Calculated properties

compound, symmetry, method, result
CaMnAsH, P4/nmm, PET-OMat-S (machine-learned potential), volume of the conventional unit cell 123.2 Å³; number of formula units Z 2
orthorhombic Ta2NbIr, Ama2, LDA, volume of the conventional unit cell (Z = 4) 261.3 Å³